Simulation summary

compound, symmetry, case, method, result
Na₅PuS₅, C2/m, -, r2SCAN, DOS effective mass md* of the conduction band 26 m₀; effective density of states at the conduction band edge at room temperature 3.3e+21 cm⁻³; ΔE to next CB (same spin) 0.02 eV; hole effective mass 5.7 m₀; mh* (DOS) 10 m₀; VB effective density of states at room temperature 8.4e+20 cm⁻³
Ca₂AgGeSi₂, Fmmm, -, r2SCAN, C44 31.8 GPa; C55 61.0 GPa; C66 30.4 GPa
Y₃Al₅O₁₂(110) grown on TiPtGe(110), -, -, r2SCAN+rVV10, work per unit area to separate the interface into two free surfaces 2.23 J/m2; shortest distance across the interface 1.77 Å; interfacial dipole -1.26 eV
Tm₂O₂S (thulium oxysulfide), P3̄m1, negative charge carriers (e⁻), HSE06, thermopower S with 1e+18 carriers/cm³ at room temperature -519 uV/K; thermopower S with 1e+19 carriers/cm³ at room temperature -323 uV/K; thermopower S with 1e+20 carriers/cm³ at room temperature -144 uV/K; thermopower S with 1e+21 carriers/cm³ at room temperature -39 uV/K
Nb₃Mo₂Ru, P4/mmm, -, r2SCAN, theoretical density 9.64 g cm⁻³; decomposition energy (negative if stable) 23 meV per atom; E_coh 6.36 eV/atom; Fermi-level density of states 0.75 per eV per atom
ScRu₆Al₅, Immm, -, r2SCAN, bulk modulus K 205 GPa
Ba₂Ni₅Ge₄, C2/m, -, r2SCAN, optical absorption per unit volume of a small spherical particle in water between 400 and 700 nm 23 μm²/μm³; optical absorption per unit volume of a small spherical particle in water between 700 and 1350 nm 7.1 μm²/μm³
Rb₂IrBr₅, P4/mmm, -, MACE-MPA-0 (machine-learned potential), formation energy -1.14 eV/atom
W₅Ir₂B₁₄, Pmmn, -, HSE06, theoretical band gap 0.00 eV
Bi4MnTe7, C2/m, -, r2SCAN+rVV10, ratio of bulk to shear moduli (K/G) 1.90; longitudinal sound velocity vL 2.73 km s⁻¹; shear sound velocity 1.52 km s⁻¹; average sound velocity 1.69 km s⁻¹; θ_Debye 156 K; lower limit of lattice thermal conductivity 0.31 W m-1 K-1
(110)-oriented Bi₂TiO₅ surface, Cmc2₁, "outermost layer Bi, subsurface O, from the bulk band edges", HSE06, conduction band minimum below the vacuum level 2.37 eV
TaMoNiB₂, Imm2, -, r2SCAN, V/N 10.6 A^3/atom